DFT results

compound  symmetry  method  remark  result
trigonal europium tin nitride EuSnN2  P3m1  PBE  -  cell volume 73.51 Å³; number of atoms in the cell 4; volume per atom 18.38 Å³
MnP-type nickel monosilicide  Pnma  vdW-DF2  -  volume of the unit cell (Z = 4) 106.2 Å³
hexagonal mercury indium oxide HgInO2  P63/mmc  PBEsol  -  unit cell volume 125.6 Å³; number of atoms in the cell 8
hcp Y  P63/mmc  r²SCAN0  -  volume of the unit cell 68.08 Å³; number of atoms in the cell 2
orthorhombic Ca3Au3In intermetallic  Cmcm  r²SCAN  -  volume of the conventional unit cell (Z = 4) 702.0 Å³; volume per atom 25.07 Å³
hexagonal LaRu2 intermetallic  P63/mmc  PBE  -  volume of the conventional unit cell 229.0 Å³; number of atoms in the cell 12
tetragonal lanthanum rhodium arsenide LaRh2As2  P4/nmm  PBE  -  volume of the unit cell (10 atoms) 188.7 Å³; volume per atom 18.87 Å³
NaSrRhF6  P312  LDA  -  cell volume 128.3 Å³; number of formula units Z 1
tetragonal lutetium copper oxide Lu2CuO4  I4/mmm  PBEsol  -  unit cell volume (Z = 2) 162.9 Å³; volume per atom 11.64 Å³
monoclinic manganese niobium oxide MnNb2O7  Cm  PBE+U  -  conventional cell volume (60 atoms) 816.6 Å³
tetragonal hafnium niobium oxide HfNbO4  I41md  PBEsol  -  unit cell volume (24 atoms) 291.4 Å³
cubic radium tantalum oxide RaTaO3  Pm-3m  r²SCAN  -  unit cell volume (5 atoms) 70.70 Å³
tetragonal beryllium  P42/mnm  r²SCAN  -  unit cell volume (4 atoms) 32.05 Å³; volume per atom 8.012 Å³
InSbS2  C2/m  PET-MAD-S 1.6 (machine-learned potential)  -  conventional cell volume (16 atoms) 429.7 Å³
orthorhombic indium gold selenide InAuSe  Cmme  SevenNet-l3i5 (machine-learned potential)  doubtful: it relaxed to a cell whose proportions differ from the given one's by over 8%  cell volume 423.9 Å³; number of formula units Z 4
IrRh3Cu  Cm  LDA  -  unit cell volume 130.1 Å³; number of atoms in the cell 10; volume per atom 13.01 Å³